Calculated properties

NbW2S3Se3 (P3m1) was studied in r2SCAN meta-GGA, where its computed E_gap equals 0.00 eV.

InAl2As2P (Cm) was studied in r2SCAN meta-GGA, where its computed E_gap equals 1.31 eV.

Mn8O (Fm-3m) was studied in DFT-LDA (remark: doubtful: the cell isn't fully relaxed), where its V/N equals 9.7 Å3/atom.

Measurements on Zn3P2 (P42/nmc) find a band gap of 1.5 eV (tetragonal, direct). Within BEEF-vdW, α-Zn3P2 is found to have a computed minimum direct energy gap of 0.42 eV.

a trigonal MgBr2(0001)/cubic Si(110) stack, lattice match 3 was studied in r²SCAN+rVV10, where its work per unit area to separate the interface into two free surfaces equals 0.156 J m-2, its shortest nearest-neighbor distance across the interface equals 3.56 angstrom and its interfacial dipole equals -0.345 eV.

BaMg2Au2Ga2 (R-3m) was studied in r2SCAN meta-GGA, where its V/N equals 23.2 Å3/atom.

C6H6O4 (P21) (at 1 GPa) was studied in HSE06+D3, where its computed minimum direct band gap equals 4.690 eV.

Nb4V12BeSiB8 (P4/mcc) was studied in r2SCAN meta-GGA, where its enthalpy of formation equals -0.66 eV per atom.

Within r2SCAN meta-GGA, MoO2(TeO3) (Cc) is found to have an energy above the hull (EAH) of 47 meV per atom, a cohesion energy of 4.75 eV per atom, a crystal density of 5.01 g/cm^3 and a formation enthalpy with spin-orbit coupling of -1.586 eV per atom.

InSbTe2 (R3m) was studied in r²SCAN+rVV10, where its bulk resistivity times mean free path along the axis where the product is largest equals 357 ×10⁻¹⁶ Ω m².

FeRu3 (Pmmn) was studied in r2SCAN meta-GGA, where its enthalpy of formation equals 0.09 eV per atom.

Within DD-RSH-CAM, Al on Sn's site in Cu4CdZnSn2S8 (P-42m) (site 1c at 0 0 0.5) is found to have a (1−/0) thermodynamic transition level above the valence band edge of 0.06 eV and a (1−/0) thermodynamic transition level below the conduction band edge of 1.47 eV.

Within r2SCAN meta-GGA, Ta2MnB2 (P4/mbm) is found to have an EFG Vzz (Ta) of 6.55 ×10²¹ V/m², an EFG asymmetry parameter η at the Ta site of 0.50, a magnitude of CQ(Ta) of 502 MHz, a position of the highest-frequency peak in the tantalum NQR spectrum of 105 MHz, an EFG Vzz (Mn) of -4.15 ×10²¹ V/m² and an EFG asymmetry parameter η at the Mn site of 0.10.

Within r²SCAN+rVV10, BaAg2SeS (I4cm) is found to have an effective mass of electrons in the (001) plane of 0.18 m0 and an effective mass of electrons along the crystallographic c axis of 0.30 m0.

TlBiIn2Br6 (P21/c) was studied in r²SCAN+rVV10, where its mean net atomic charge of Tl from Bader analysis equals 0.69 e, its mean net atomic charge of Bi from Bader analysis equals 1.51 e, its mean net atomic charge of In from Bader analysis equals 0.75 e and its mean net atomic charge of Br from Bader analysis equals -0.62 e.

Sn2O3 (R-3) was studied in HSE06 hybrid DFT, where its computed minimum direct energy gap equals 3.54 eV, its crystal density equals 5.03 g/cm^3 and its energy above the lowest-energy combination of other phases equals 47 meV per atom.

HfTiN2 (R-3m) was studied in r2SCAN meta-GGA, where its bulk modulus equals 274 GPa.

Within r²SCAN+rVV10 shifted to the HSE06 gap, BaPb2(CO3)2F2 (R-3m) is found to have a real part of the refractive index at 589 nm with the electric field perpendicular to c of 2.01 and a c-axis refractive index at 589 nm of 1.82.

Within r²SCAN+rVV10 and r²SCAN, SrSn3Se4 (Pm) is found to have a maximum effective transverse piezoelectric coefficient e31,f of 0.85 C/m² and a maximum energy harvesting figure of merit of 1.8 GPa.

Within r2SCAN meta-GGA, Rh2O3(031) surface (Immm) is found to have a surface energy σ of 1.19 J m-2.

Sr2YNi9 (R-3m) was studied in r2SCAN meta-GGA, where its Drude plasma energy ħΩ_p equals 2.81 eV, its r.m.s. Fermi speed equals 2.67 ×10⁵ m/s, its resistivity–mean free path product (ρλ) equals 18.2 ×10⁻¹⁶ Ω m², its smallest principal plasma frequency equals 2.23 eV, its ωp,max equals 3.06 eV and its resistivity–mean free path product along the best axis equals 15.9 ×10⁻¹⁶ Ω m².

TiVIr2 (P4/mmm) was studied in r2SCAN meta-GGA, where its mean net atomic charge of Ti from Bader analysis equals 1.55 e, its mean net atomic charge of V from Bader analysis equals 1.17 e and its mean net atomic charge of Ir from Bader analysis equals -1.36 e.

In experiments on C (Fd-3m), the band gap is 5.5 eV (diamond, bulk). Within DFT-LDA, C (Fd-3m) is found to have a computed E_gap of 4.18 eV.

amorphous HfO2–ZrO2–MgO–Al2O3 (34.8 mol% HfO2, 27 mol% ZrO2, 25.8 mol% MgO, 12.4 mol% Al2O3) was studied in r²SCAN+rVV10 (remark: a learned potential made the glass), where its average BEC of Al equals 2.86 e, its average BEC of Hf equals 4.81 e, its average BEC of Mg equals 2.15 e, its average BEC of O equals -2.28 e and its average BEC of Zr equals 4.89 e.